First-principles data

Q: What does PET-OMAD-S (machine-learned potential) give for SbTe4 (No. 124)?
A: The volume of the conventional unit cell is 309.1 Å³ and the number of atoms in the cell is 10.

Q: What does GGA-PBEsol give for In3RhGa2 (Immm)?
A: The volume of the conventional unit cell is 236.5 Å³ and the number of formula units Z is 2.

Q: What does r²SCAN give for Co3Se4 (No. 64)?
A: The volume of the conventional unit cell is 462.0 Å³ and the number of formula units Z is 4.

Task: estimate the bond-order (force field) result for cubic CdSe (No. 216).
Answer: volume of the conventional unit cell (Z = 4) 220.8 Å³

Q: What does r²SCAN give for Co2Pd3 (R-3m)?
A: The volume of the conventional unit cell (hexagonal axes) is 203.2 Å³ and the number of formula units Z is 3.

Task: estimate the vdW-DF3-opt2 result for NiLa (No. 63).
Answer: volume of the conventional unit cell 177.7 Å³ and number of formula units Z 4

Task: estimate the WC result for Mg2SrSb2 (No. 164).
Answer: volume of the conventional unit cell (Z = 1) 148.3 Å³ and volume per atom 29.67 Å³

Task: estimate the HSE result for PbZnCu2S2Se2 (No. 42).
Answer: volume of the conventional unit cell 716.2 Å³ and number of atoms in the cell 32

Task: estimate the PET-OMat-S (machine-learned potential) result for Sn2CoCu4Ag (No. 160).
Answer: volume of the conventional unit cell (hexagonal axes) 360.2 Å³, number of atoms in the cell 24 and volume per atom 15.01 Å³

Q: What does r²SCAN give for PbSn3Cu2 (No. 224)?
A: The volume of the conventional unit cell (Z = 2) is 274.4 Å³ and the volume per atom is 22.87 Å³.

Task: estimate the r2SCAN+D3 result for Mo2BC (No. 63).
Answer: volume of the conventional unit cell 163.5 Å³ and number of atoms in the cell 16

Task: estimate the EAM (force field) result for CuPtZr2 (No. 123).
Answer: volume of the conventional unit cell (Z = 1) 72.00 Å³